- BaTiS4 [C2/c, No. 15]: r²SCAN+D3(BJ) unit cell volume (24 atoms) 657.2 Å³, volume per atom 27.38 Å³
- MgIn2SnO6 [P-6m2, No. 187]: GGA-PBEsol unit cell volume 126.7 Å³, number of atoms in the cell 10
- NiHg4 [Im-3m]: LDA unit cell volume (10 atoms) 212.1 Å³
- Cs3BaSiAsS3 [P1, No. 1]: HSE06+D3 unit cell volume (Z = 2) 563.9 Å³, volume per atom 31.33 Å³
- Sb2RuFeO6 [R3, No. 146]: GGA-PBE unit cell volume (hexagonal axes, 30 atoms) 390.5 Å³
- 15R-ZnS: r²SCAN+D4 unit cell volume (hexagonal axes) 580.9 Å³, number of atoms in the cell 30
- Ag2IBr [Fd-3m, No. 227]: r²SCAN+rVV10 unit cell volume 1649 Å³, number of formula units Z 16
- V2CoMg [F-43m, No. 216]: GGA-PBEsol unit cell volume (Z = 4) 213.2 Å³
- KAg2AsCl6 [R-3, No. 148]: GGA-PBEsol unit cell volume (hexagonal axes) 837.9 Å³, number of atoms in the cell 30, volume per atom 27.93 Å³
- Ba2NiPtO6 [P3m1]: LDA+U (remark: doubtful) unit cell volume (Z = 1) 136.1 Å³, volume per atom 13.61 Å³
- huntite-type GdAl3(BO3)4: r²SCAN unit cell volume (hexagonal axes, Z = 3) 544.2 Å³
- WSCl4 [P-1, No. 2]: r²SCAN+D3(BJ) unit cell volume (Z = 2) 311.3 Å³
- PbGe3 [R3m, No. 160]: PET-OMAD-S (machine-learned potential) unit cell volume (hexagonal axes) 326.4 Å³, number of atoms in the cell 12
- Ca2ZrSnO6 [P4/mmm, No. 123]: GGA-PBEsol unit cell volume (10 atoms) 134.0 Å³
- In3AlN4 [R3m, No. 160]: GGA-PBEsol unit cell volume (hexagonal axes) 340.7 Å³, number of formula units Z 3
- NiIr2 [Pnma, No. 62]: r²SCAN unit cell volume (12 atoms) 158.0 Å³
- AlGa4Sb2As3 [Cm]: r²SCAN unit cell volume 502.2 Å³, number of formula units Z 2
- Ti2Ni2Cu2InAl [P-4m2, No. 115]: r²SCAN unit cell volume 109.0 Å³, number of atoms in the cell 8
- Mo2N [P6_3/mmc, No. 194]: r²SCAN unit cell volume (Z = 2) 72.08 Å³, volume per atom 12.01 Å³
- Y2In [P-62m]: r²SCAN unit cell volume (Z = 3) 266.3 Å³, volume per atom 29.59 Å³
- Cs2ZrO3 [Cmcm, No. 63]: r²SCAN0 unit cell volume (Z = 4) 515.8 Å³
- CsV2S2O [P4/mmm]: r²SCAN+D3(BJ)-ATM unit cell volume 117.4 Å³, number of atoms in the cell 6, volume per atom 19.57 Å³
- A15 W3Si: HSE unit cell volume 117.9 Å³, number of atoms in the cell 8
- LaB4 [P4/mbm, No. 127]: PET-MAD (a learned potential that was trained on r²SCAN), at its own relaxed structure and not DFT's unit cell volume (Z = 4) 224.8 Å³
- Na2La2Ti3O10 [I4/mmm]: GGA-PBEsol unit cell volume 417.1 Å³, number of formula units Z 2, volume per atom 12.27 Å³
- Hg2Zn2SeS3 [C2, No. 5]: r²SCAN unit cell volume 372.7 Å³, number of atoms in the cell 16
- SiC [P-6m2, No. 187]: r²SCAN unit cell volume 43.78 Å³, number of formula units Z 2, volume per atom 10.94 Å³
- GeBiSe3 [R-3]: optPBE-vdW unit cell volume (hexagonal axes, Z = 6) 882.4 Å³
- CoSbO3 [Pc, No. 7]: r²SCAN+U+rVV10 unit cell volume (20 atoms) 245.8 Å³
- Ba2CoSbO6 [C2/m, No. 12]: r²SCAN+U unit cell volume (40 atoms) 553.2 Å³
- SbBO4 [I4_1/amd, No. 141]: r²SCAN unit cell volume 215.5 Å³, number of atoms in the cell 24
- Ca2Al2Se5 [P-3m1, No. 164]: r²SCAN+D3(BJ) unit cell volume 230.6 Å³, number of atoms in the cell 9, volume per atom 25.62 Å³